- SC16 GaAs (space group Pa-3): PET-OMAD-S (machine-learned potential) lowest zone-centre optic mode frequency (negative when imaginary) 67.45 cm-1
- CsTa(PO4)2 (space group C2/m): r2SCAN, of the electrons alone, at long wavelengths optical index n 1.669, linear birefringence 0.089